With r2SCANh, we obtain for Cu$_2$SiTe$_3$ in Cc, monoclinic a conventional cell volume (24 atoms) of 622.6 Å³ and a volume per atom of 25.94 Å³. Calculations on YCoNi in Imma with r2SCAN meta-GGA yield a unit cell volume of 184.0 Å³, a number of formula units Z of 4 and a volume per atom of 15.33 Å³. With r2SCAN meta-GGA, we obtain for Ge$_5$SeTe$_4$ in I4/mmm, tetragonal a unit-cell volume of 514.9 Å³ and a number of formula units Z of 2. Calculations on Zn$_2$ScAu in Fm$\bar{3}$m, cubic with GGA-PBE yield a unit cell volume of 265.9 Å³, a number of atoms in the cell of 16 and a volume per atom of 16.62 Å³.